Simulation summary

Task: estimate the r2SCAN result for monoclinic Sc6SnSb2Se3 (C2/m).
Answer: formation energy -1.38 eV per atom

Q: What does BEEF-vdW give for brannerite-type MgV2O6 (remark: it relaxed far from the starting structure)?
A: The formation energy is -2.50 eV per atom.
Measurements on it find a formation enthalpy of -526.19 kcal/mol (298 K).

Task: estimate the TM result for hexagonal TiNbAl (P63/mmc).
Answer: formation energy -0.35 eV per atom

Q: What does PET-OMat-S (machine-learned potential) give for tetragonal RhAg6 (I4/mmm)?
A: The formation energy is 0.09 eV per atom.

Q: What does r2SCAN give for Cs2PbTe2 (Ibam)?
A: The formation energy is -0.98 eV per atom.

Q: What does r2SCAN+rVV10 give for Cs3KNp2Te6 (C2/m)?
A: The formation energy is -1.28 eV per atom.

Task: estimate the MS-PBEl result for trigonal VWSi2C4 (P3m1).
Answer: formation energy 0.12 eV per atom

Task: estimate the r2SCAN result for tetragonal CaAu4Al4 (P42/nmc).
Answer: formation energy -0.53 eV per atom